First-principles data

We ran r²SCAN+SOC on Ga<sub>2</sub>LuAlS<sub>6</sub> (R3, rhombohedral) and found that its unit cell volume (hexagonal axes) is 585.4 Å³ and its number of atoms in the cell is 30.